Within N12, MoRe2S5Te (P3m1) (remark: doubtful: it includes the strain energy of another functional's geometry) is found to have an E_f of -0.3 eV per atom.

Sc3Ru4Ga (P4/mmm) was studied in r2SCAN, where its E_f equals -0.5 eV per atom.

AlNi7Ca2P3 (I-4m2) was studied in r2SCAN, where its E_f equals -0.8 eV per atom.

Ga3In3Sb2P4 (Cm) was studied in optB88-vdW (remark: doubtful: it includes the strain energy of another functional's geometry), where its E_f equals -0.2 eV per atom.